Calculated properties

crystal  symmetry  functional  remark  result
monoclinic AgAlAs2Ca3Se2  Cc, monoclinic  DFT-HSE06  -  net magnetic moment 0.00 μB per formula unit
monoclinic ClFeHO  P2_1/c, monoclinic  r²SCAN+U+rVV10  -  total spin moment 0.00 μB per formula unit
monoclinic Co5Fe2Ni3  C2/m, monoclinic  DFT-PBEsol  another spin order may be lower  magnetic moment per formula unit 15.15 μB
FeInZrS3  Cmcm  DFT-r2SCAN  -  magnetic moment 3.0 μB per formula unit
orthorhombic GaNOZn  Pca2_1, orthorhombic  DFT-r2SCAN  -  magnetic moment 0.00 μB/formula unit
YSnSbO6  P21/c  DFT-HSE06  -  net magnetic moment 0.00 μB/formula unit
cubic BeNi7Si16  Fm-3m, cubic  DFT-r2SCAN  -  magnetic moment 0.00 μB/formula unit
orthorhombic Ca2N2Pt  Immm, orthorhombic  r²SCAN+rVV10  -  net moment per formula unit 0.00 μB
monoclinic Bi7HfS48Sb24  Cm, monoclinic  r²SCAN+rVV10  -  total spin moment 0.00 μB per formula unit
tetragonal Ag2MnS4Sn  I-4, tetragonal  DFT-r2SCAN  -  net moment 0.00 μB/formula unit
cubic MnN4Zr3  Pm-3m, cubic  DFT-r2SCAN  -  magnetic moment 0.00 μB/formula unit
NbFeIr2  P4/mmm  DFT-HSE06  other calculations of this phase find no net moment  total magnetic moment per formula unit 2.85 μB